According to r2SCAN with HSE06 band edges, interstitial F (F$_{\mathrm{i}}$) in monoclinic F$_{4}$Zr (space group P2$_{1}$/c) has a zero-phonon line (ZPL) for electron capture at q = 0 of 5.42 eV, a reorganization energy for electron capture by the q = 0 defect of 2.61 eV, an emission peak energy for radiative electron capture in charge state 0 of 2.81 eV and a FWHM at room temperature of the luminescence from electron capture by a centre of charge 0 of 1.01 eV.
At the r2SCAN+rVV10 with HSE06 band edges level, N on the Se site (NSe) in monoclinic SSeSi (space group C2/m) (remark: further charges may be stable) shows a zero-phonon line (ZPL) for electron capture at q = 0 of 1.73 eV, a reorganization energy for electron capture by the q = 0 defect of 0.72 eV, a mean phonon energy ħω for electron capture at q = 0 of 51 meV, a Huang–Rhys factor (lower bound) for electron capture in the 0 charge state of 14.0, a classical CC-diagram barrier to nonradiative electron trapping by a defect of charge 0 of 0.36 eV and an emission peak energy for radiative electron capture in charge state 0 of 1.01 eV.
At the r2SCAN+rVV10 with HSE06 band edges level, a Mo vacancy defect (VMo) in P-Cu$_{2}$MoS$_{4}$ shows a zero-phonon line (ZPL) for electron capture at q = +1 of 1.53 eV, a reorganization energy for electron capture by the q = +1 defect of 0.05 eV, an emission peak energy for radiative electron capture in charge state +1 of 1.48 eV and a FWHM at room temperature of the luminescence from electron capture by a centre of charge +1 of 0.12 eV.
At the r2SCAN with HSE06 band edges level, Co on Ta's site in AlTaO4 (space group C2/m) shows a ZPL for capture of a valence-band hole (initial charge state -2) of 2.93 eV, a relaxation energy for hole capture in charge state -2 of 0.77 eV, a mean energy of the phonons coupled to hole capture by a centre of charge -2 of 76 meV, a Huang–Rhys factor S (lower bound, hole capture, q = -2) of 10.1, a classical barrier for nonradiative hole capture in charge state -2 of 1.52 eV and a vertical emission energy for radiative hole capture by the -2 state of 2.16 eV.
According to r2SCAN+rVV10 with HSE06 band edges, samarium substituting for silver in InMg$_{2}$AgTe$_{4}$ (space group I-42m, No. 121) (remark: further charges may be stable) has a ZPL for capture of a valence-band hole (initial charge state +1) of 1.45 eV, a relaxation energy for hole capture in charge state +1 of 0.13 eV, a vertical emission energy for radiative hole capture by the +1 state of 1.32 eV and a full width at half maximum of the emission band at room temperature for hole capture at charge +1 of 0.19 eV.
According to r2SCAN+rVV10 with HSE06 band edges, interstitial Al (Al$_{\mathrm{i}}$) in tetragonal Al$_{2}$CaTe$_{4}$ (space group P4/nbm) (remark: further charges may be stable) has a zero-phonon line (ZPL) for electron capture at q = +2 of 1.70 eV, a reorganization energy for electron capture by the q = +2 defect of 0.46 eV, a mean phonon energy ħω for electron capture at q = +2 of 21 meV, a Huang–Rhys factor (lower bound) for electron capture in the +2 charge state of 22.1, a classical CC-diagram barrier to nonradiative electron trapping by a defect of charge +2 of 0.82 eV and an emission peak energy for radiative electron capture in charge state +2 of 1.24 eV.
According to HSE, Al on the Li site (AlLi) in trigonal LiNbO$_{3}$ (remark: further charges may be stable) has a ZPL for capture of a valence-band hole (initial charge state +1) of 4.38 eV, a relaxation energy for hole capture in charge state +1 of 0.69 eV, a mean energy of the phonons coupled to hole capture by a centre of charge +1 of 89 meV, a Huang–Rhys factor S (lower bound, hole capture, q = +1) of 7.7, a classical barrier for nonradiative hole capture in charge state +1 of 4.92 eV and a vertical emission energy for radiative hole capture by the +1 state of 3.69 eV.
At the r2SCAN with HSE06 band edges level, Si on the Ti site (SiTi) in monoclinic O$_{6}$Si$_{2}$Ti (space group C2/c) shows a zero-phonon line (ZPL) for electron capture at q = +1 of 4.04 eV, a reorganization energy for electron capture by the q = +1 defect of 1.49 eV, a mean phonon energy ħω for electron capture at q = +1 of 83 meV, a Huang–Rhys factor (lower bound) for electron capture in the +1 charge state of 17.9, a classical CC-diagram barrier to nonradiative electron trapping by a defect of charge +1 of 1.10 eV and an emission peak energy for radiative electron capture in charge state +1 of 2.55 eV.
According to r2SCAN with HSE06 band edges, Nb on the Zr site (NbZr) in triclinic Ca$_{2}$O$_{10}$Si$_{2}$TiZr (space group P$\bar{1}$) (remark: further charges may be stable) has a ZPL for capture of a valence-band hole (initial charge state 0) of 4.12 eV, a relaxation energy for hole capture in charge state 0 of 0.76 eV, a mean energy of the phonons coupled to hole capture by a centre of charge 0 of 97 meV and a vertical emission energy for radiative hole capture by the 0 state of 3.37 eV.
According to r2SCAN with HSE06 band edges, O on the S site (OS) in arsenopyrite-type FeSSb has a ZPL for capture of a valence-band hole (initial charge state 0) of 0.82 eV, a relaxation energy for hole capture in charge state 0 of 0.21 eV, a mean energy of the phonons coupled to hole capture by a centre of charge 0 of 33 meV, a Huang–Rhys factor S (lower bound, hole capture, q = 0) of 6.6, a classical barrier for nonradiative hole capture in charge state 0 of 0.42 eV and a vertical emission energy for radiative hole capture by the 0 state of 0.60 eV.
At the r2SCAN with HSE06 band edges level, F on the O site (FO) in monoclinic Ba$_{2}$BiO$_{6}$Ta (space group C2/m) (site 8j at 0.03 0.27 0.31) (remark: The perfect crystal gains by a distortion that a defect or a carrier set off in another calculation, so it is probably unstable at 0 K, and these numbers are for the undistorted form) shows a ZPL for capture of a valence-band hole (initial charge state 0) of 2.83 eV, a relaxation energy for hole capture in charge state 0 of 1.38 eV, a mean energy of the phonons coupled to hole capture by a centre of charge 0 of 50 meV, a Huang–Rhys factor S (lower bound, hole capture, q = 0) of 27.7 and a vertical emission energy for radiative hole capture by the 0 state of 1.45 eV.
According to r2SCAN with HSE06 band edges, Al on Ge's site in Ca2Ge3O8 (space group C2/m) (site 4h at 0 0.26 0.5) (remark: further charges may be stable) has a zero-phonon line (ZPL) for electron capture at q = 0 of 3.44 eV, a reorganization energy for electron capture by the q = 0 defect of 1.24 eV, a mean phonon energy ħω for electron capture at q = 0 of 61 meV, a Huang–Rhys factor (lower bound) for electron capture in the 0 charge state of 20.4, a classical CC-diagram barrier to nonradiative electron trapping by a defect of charge 0 of 0.98 eV and an emission peak energy for radiative electron capture in charge state 0 of 2.20 eV.